BeSc2P2Se [P-6m2] by DFT (r2SCAN) => cell volume V 134.1 Å³, number of formula units Z 1